Simulation summary

Formula & Symmetry & Method & Remark & Result \\
\hline
monoclinic CrF$_{2}$ & #14 & RPBE & - & conventional cell volume 94.26 Å³; number of formula units Z 2; volume per atom 15.71 Å³ \\
Ta2Ge & P-62m & r2SCAN & - & conventional cell volume 151.6 Å³; number of formula units Z 3 \\
Al2Ge2O7 & C2/c & r2SCAN & - & conventional cell volume 505.1 Å³; number of atoms in the cell 44; volume per atom 11.48 Å³ \\
cubic ordered Mg$_{0.75}$Zn$_{0.25}$O & #215 & r2SCAN & - & conventional cell volume 94.53 Å³; number of atoms in the cell 8 \\
GdNiAl3 & I4mm & MACE-MPA-0 (machine-learned potential) & - & conventional cell volume (10 atoms) 181.7 Å³ \\
tetragonal Mn$_{2}$AgZn & #123 & PBEsol & - & conventional cell volume 56.42 Å³; number of formula units Z 1 \\
cubic Rb$_{2}$CuTlF$_{6}$ & #225 & MACE-MPA-0 (machine-learned potential) & - & conventional cell volume 700.8 Å³; number of atoms in the cell 40 \\
FeRhAg & P4/nmm & MACE-MPA-0 (machine-learned potential) & not the ground state & conventional cell volume 89.50 Å³; number of atoms in the cell 6; volume per atom 14.92 Å³ \\
trigonal Li$_{3}$Ag$_{3}$Cl$_{5}$Br & #156 & LDA & - & conventional cell volume (12 atoms) 215.9 Å³ \\
cubic Tl$_{2}$WCl$_{6}$ & #225 & PET-OMAD-S (machine-learned potential) & - & conventional cell volume (36 atoms) 905.5 Å³ \\
wurtzite ZnO & P63mc & PBE+D3(BJ) & - & conventional cell volume 48.58 Å³; number of atoms in the cell 4 \\
cubic CePd2In & Fm-3m & SevenNet-0 (machine-learned potential) & - & conventional cell volume 330.1 Å³; number of formula units Z 4; volume per atom 20.63 Å³ \\
orthorhombic Li$_{2}$In$_{4}$AlAs$_{3}$Se$_{4}$ & #36 & r2SCAN+rVV10 & - & conventional cell volume 1462 Å³; number of formula units Z 4; volume per atom 26.11 Å³ \\
tetragonal EuFe$_{2}$As$_{2}$ & #139 & MACE-MPA-0 (machine-learned potential) & - & conventional cell volume 166.1 Å³; number of atoms in the cell 10 \\
NbRuPd & P63/mmc & MACE-MPA-0 (machine-learned potential) & - & conventional cell volume 91.98 Å³; number of atoms in the cell 6; volume per atom 15.33 Å³ \\
monoclinic MgSn$_{2}$Br$_{6}$ & #12 & LDA & - & conventional cell volume 501.9 Å³; number of formula units Z 2; volume per atom 27.89 Å³ \\
tetragonal Pr$_{2}$Fe$_{2}$O$_{3}$Se$_{2}$ & #139 & PBEsol & - & conventional cell volume 277.7 Å³; number of formula units Z 2 \\
orthorhombic Li$_{9}$Bi$_{2}$Sb & #71 & vdW-DF2 & - & conventional cell volume 475.4 Å³; number of atoms in the cell 24 \\
Ni2SiO4 & Fd-3m & rigid-ion Morse (force field) & - & conventional cell volume (56 atoms) 530.1 Å³; volume per atom 9.466 Å³ \\
hexagonal WReB$_{4}$ & #187 & r2SCAN & - & conventional cell volume 55.68 Å³; number of formula units Z 1 \\
CaLu4ON4 & I4/mmm & r2SCAN & - & conventional cell volume 268.0 Å³; number of formula units Z 2 \\
orthorhombic Si$_{2}$(CN$_{2}$)N$_{2}$ & #41 & r2SCAN & - & conventional cell volume 369.3 Å³; number of atoms in the cell 28 \\
HgZn2Sb3 & P21/c & r2SCAN & - & conventional cell volume 659.0 Å³; number of formula units Z 4 \\
tetragonal LaScAs & #129 & MACE-MPA-0 (machine-learned potential) & - & conventional cell volume 146.8 Å³; number of atoms in the cell 6 \\